A neutral Se vacancy (site 1 of 3) in Ag2SnSe3 [Fdd2] (24-atom cell, from the pure elements) was studied in DFT-PBEsol, where its formation energy equals 1.45 eV. Rb₂U₃MoO₁₂ [C2/m] was studied in r2SCAN+U, where its magnetisation equals 0.071 T. R-3m RbTmS2(0001) on R-3c Al2O3(0001) was studied in r2SCAN+rVV10 with HSE06 band edges (remark: 4f levels left out), where its valence offset (film less substrate) equals 2.61 eV and its conduction offset (film less substrate) equals -2.41 eV. PtCo₃Ni [R3m] (+1.5% uniaxial strain along [010]) was studied in HSEsol, where its theoretical band gap equals 0.00 eV. melt-quenched amorphous Nb-Si-Te-O (cation ratio Nb:Si:Te = 35:7:58) was studied in r2SCAN+rVV10 (remark: a learned potential made the glass), where its Cahill-Pohl minimum thermal conductivity at 300 K equals 0.67 W/(m K), its Cahill-Pohl minimum thermal conductivity at high temperature equals 0.71 W/(m K), its longitudinal speed of sound equals 3.64 km/s and its transverse speed of sound equals 2.08 km/s. Pd₄Ag [R3̄m] (-1% uniaxial strain along [11-20]) was studied in DFT (r2SCAN), where its energy relative to the unstrained cell equals 0.678 meV/atom and its uniaxial stress, positive in tension equals -1.512 GPa. Mg₂Sc₃TiS₈ [R3̄m] was studied in DFT (r2SCAN), where its energy above hull equals 23 meV/atom, its cohesive energy equals 5.07 eV/atom and its density equals 2.73 g/cm³. Within DFT (r2SCAN), V₁₂CrGe₃ [Pmmm] is found to have a states at the Fermi level per eV per atom of its element (V 3d) of 1.00, a states at the Fermi level per eV per atom of its element (Cr 3d) of 0.42, a states at the Fermi level per eV per atom of its element (Ge 4s) of 0.015 and a states at the Fermi level per eV per atom of its element (Ge 4p) of 0.10. Within DFT (r2SCAN), Ag₂NiF₄ [P2₁/c] is found to have a density of 6.46 g/cm³, an energy above competing phases of 8 meV/atom and a cohesive energy of 3.62 eV/atom. RbEuI₃ [Cmcm] (at 300 K) was studied in r2SCAN+rVV10, where its frequency below which heat is carried (50%) equals 27 cm-1 and its frequency below which heat is carried (90%) equals 98 cm-1. Neutral Hf_Pt in Hf₅Pt₃ [P6₃/mcm] (32-atom cell) was studied in DFT (r2SCAN), where its mean outward shift of the defect site's first shell of neighbours equals 0.042 Å and its largest shift of a host atom equals 0.129 Å. ScPt₆Cu₅ [P2/m] was studied in DFT (r2SCAN), where its absorption of a small sphere in water (400 to 700 nm) equals 16 μm²/μm³ and its absorption of a small sphere in water (700 to 1350 nm) equals 4.3 μm²/μm³. Within r2SCAN+rVV10, K₃PS₄ (potassium tetrathiophosphate) [Pnma] (at 300 K) is found to have a cubic forces at classical thermal displacements percent of harmonic of 20, a four phonon percent of heat carrying phonons scattering of 17 and a tunnelling percent of conductivity of 40. Within MACE-MPA-0 (machine-learned potential), CsNaCdO₂ [C2/m] (remark: without LO-TO splitting) is found to have a highest zone-center phonon frequency of 425 cm⁻¹. A (100) slab of Sr₂TeH₂ [I4/mmm] (12.3 Å film) was studied in DFT-PBEsol, where its surface electron affinity equals 2.03 eV. CaMg2Hf9N3 [P-3m1] was studied in SevenNet-0 (machine-learned potential), where its shear modulus (Hill average) equals 64.01 GPa, its Young's modulus (Hill average) equals 168.3 GPa, its highest zone-centre vibration of the computed cell equals 537.3 cm⁻¹, its energy of mixing from MgHf3N and CaHf3N in the Pm-3m structure equals 9.193 meV/atom, its Poisson's ratio (Hill average) equals 0.314 and its longitudinal speed of sound in a polycrystal equals 4.812 km/s.